We ran r²SCAN+rVV10 on CsGdTeSe in P6<sub>3</sub>mc and found that its VBM-referenced center of mass of the occupied Te 5s partial DOS is -9.93 eV, its Te 5p orbital occupancy per atom is 4.8, its VBM-referenced center of mass of the occupied Te 5p partial DOS is -1.32 eV, its Se 4p orbital occupancy per atom is 4.9 and its VBM-referenced center of mass of the occupied Se 4p partial DOS is -1.98 eV. When monoclinic Cs2Ag2UTe4 in C2/m is calculated with r²SCAN+rVV10, the VBM-referenced center of mass of the occupied U 5f partial DOS is -0.81 eV, the Te 5s orbital occupancy per atom is 1.7, the VBM-referenced center of mass of the occupied Te 5s partial DOS is -10.92 eV, the Te 5p orbital occupancy per atom is 4.7 and the VBM-referenced center of mass of the occupied Te 5p partial DOS is -2.27 eV. We ran r²SCAN+U+rVV10 on LiTlMnCl<sub>6</sub> in P312 and found that its VBM-referenced center of mass of the occupied Cl 3p partial DOS is -2.03 eV. When Na<sub>2</sub>TlCrBr<sub>6</sub> in R3 is calculated with r²SCAN+U+rVV10, the VBM-referenced center of mass of the occupied Br 4p partial DOS is -1.78 eV. When Cs<sub>2</sub>AgAlCl<sub>6</sub> in P-3m1 is calculated with r²SCAN+rVV10, the VBM-referenced center of mass of the occupied Cl 3p partial DOS is -2.57 eV. We ran r²SCAN+rVV10 on Tl<sub>2</sub>PdAs<sub>2</sub>Se<sub>6</sub> in P-3 and found that its VBM-referenced center of mass of the occupied As 4s partial DOS is -10.92 eV, its As 4p orbital occupancy per atom is 2.9, its Se 4p orbital occupancy per atom is 4.3 and its VBM-referenced center of mass of the occupied Se 4p partial DOS is -2.76 eV. We ran r²SCAN+rVV10 on Rb<sub>3</sub>Ba<sub>2</sub>PaTe<sub>6</sub> in C2/m and found that its VBM-referenced center of mass of the occupied Pa 5f partial DOS is -0.58 eV, its Te 5s orbital occupancy per atom is 1.8, its VBM-referenced center of mass of the occupied Te 5s partial DOS is -9.39 eV, its Te 5p orbital occupancy per atom is 4.9 and its VBM-referenced center of mass of the occupied Te 5p partial DOS is -1.03 eV. When Cs<sub>2</sub>SnIBr<sub>5</sub> in I4mm is calculated with r²SCAN+rVV10, the VBM-referenced center of mass of the occupied I 5p partial DOS is -1.00 eV, the Br 4p orbital occupancy per atom is 5.5 and the VBM-referenced center of mass of the occupied Br 4p partial DOS is -1.60 eV. When RbSm<sub>2</sub>CuSe<sub>4</sub> in Cmcm is calculated with r²SCAN+rVV10, the VBM-referenced center of mass of the occupied Se 4p partial DOS is -2.65 eV. When Cu<sub>2</sub>FeSiSe<sub>4</sub> in I-42m is calculated with r2SCAN, the VBM-referenced center of mass of the occupied Se 4p partial DOS is -3.84 eV. When Cs<sub>2</sub>TlCa<sub>2</sub>Cl<sub>7</sub> in I4/mmm is calculated with r²SCAN+rVV10, the VBM-referenced center of mass of the occupied Cl 3p partial DOS is -0.94 eV. We ran r²SCAN+rVV10 on CsPaSb<sub>2</sub> in R-3m and found that its VBM-referenced center of mass of the occupied Sb 5s partial DOS is -7.97 eV, its Sb 5p orbital occupancy per atom is 3.7 and its VBM-referenced center of mass of the occupied Sb 5p partial DOS is -1.18 eV. We ran r²SCAN+rVV10 on CuAl<sub>5</sub>Te<sub>8</sub> in P-42m and found that its VBM-referenced center of mass of the occupied Te 5p partial DOS is -3.04 eV. We ran r²SCAN+rVV10 on monoclinic Tl3Pm2ErTe6 in C2/m and found that its VBM-referenced center of mass of the occupied Te 5s partial DOS is -11.20 eV, its Te 5p orbital occupancy per atom is 4.5 and its VBM-referenced center of mass of the occupied Te 5p partial DOS is -2.67 eV. When Rb<sub>2</sub>EuMgBi<sub>2</sub> in P-4m2 is calculated with r²SCAN+rVV10, the VBM-referenced center of mass of the occupied Bi 6s partial DOS is -10.50 eV, the Bi 6p orbital occupancy per atom is 4.3 and the VBM-referenced center of mass of the occupied Bi 6p partial DOS is -1.88 eV. When Ag<sub>2</sub>PbMgCl<sub>6</sub> in R3 is calculated with r²SCAN+rVV10, the VBM-referenced center of mass of the occupied Cl 3p partial DOS is -2.83 eV.